First-principles data

[r²SCAN] Ca3In8Mg3 (Immm, orthorhombic): formation energy = -0.4 eV/atom
[r²SCAN] BLiSi (F-43m, cubic): formation energy = 0.2 eV/atom